Computed values

triclinic C2H12Cl4N6Zn in P-1, #2 was studied in r2SCAN+rVV10, where its volume of the unit cell (50 atoms) equals 581.0 Å³. Within EAM (force field), monoclinic Fe3Pt5Ni2 in P2/m, #10 is found to have a unit-cell volume of 127.4 Å³ and a number of formula units Z of 1. Within r2SCAN meta-GGA, PNO in I212121 is found to have a unit cell volume (12 atoms) of 149.1 Å³. Within r2SCAN+rVV10, trigonal In5GaP4Sb2 in P3m1, #156 is found to have a volume of the unit cell (Z = 1) of 329.2 Å³.